When Y₂Co₃Sn₅ [Cmc2₁, no. 36] is calculated with DFT (r2SCAN), the energy above the ground-state hull is 83 meV per atom, the cohesive energy E_c is 4.17 eV/atom, the N(E_F) is 0.55 per eV per atom, the γ_band is 12.9 mJ/(mol K²), the density is 7.97 g cm⁻³ and the ΔH_f (incl. SOC) is -0.301 eV/atom.
When Hf₆IrSn₂ [P6̄2m, no. 189] is calculated with DFT (r2SCAN), the energy above the ground-state hull is 0.0 meV per atom, the cohesive energy E_c is 6.30 eV/atom, the N(E_F) is 0.63 per eV per atom, the γ_band is 13.32 mJ/(mol K²), the density is 13.07 g cm⁻³ and the ΔH_f (incl. SOC) is -0.549 eV/atom.
When CaPdZnGa₂ [I4̄m2, no. 119] is calculated with PBEsol+DMFT, the Sommerfeld coefficient γ is 5.485 mJ/(mol K²).
When La₂RhAgZn₄ [Amm2, no. 38] is calculated with DFT (r2SCAN), the energy above the ground-state hull is 46 meV per atom, the cohesive energy E_c is 3.20 eV/atom, the N(E_F) is 0.50 per eV per atom, the γ_band is 9.44 mJ/(mol K²) and the density is 7.76 g cm⁻³.
We ran DFT (r2SCAN) on CaAg₂GaF₈ [P2/m, no. 10] and found that its S_vib at 50 K is 47 J/(mol K), its S_vib at 100 K is 120 J/(mol K), its S_vib at 200 K is 252 J/(mol K), its S_vib at 298 K is 350 J/(mol K), its S_vib at 600 K is 545 J/(mol K) and its S_vib at 1000 K is 695 J/(mol K).
We ran PBEsol+DMFT on RuO3 [P6322] and found that its Sommerfeld coefficient γ is 3.500 mJ/(mol K²).
When AgGaTeSe [I212121] (element: Ag) is calculated with r2SCAN, harmonic, the zero-point energy (r2SCAN) is 23.1 meV per atom, the r2SCAN vibrational entropy at 298 K is 173.2 J/(mol K), the Ag phonon band center from r2SCAN is 73 cm⁻¹ and the r²SCAN average force constant of silver is 45 N/m.
When Pd₃Pt₄Ag₂ [P3m1, no. 156] is calculated with DFT (r2SCAN), the energy above the ground-state hull is 74 meV per atom, the cohesive energy E_c is 4.51 eV/atom, the N(E_F) is 1.02 per eV per atom, the γ_band is 21.60 mJ/(mol K²) and the density is 15.45 g cm⁻³.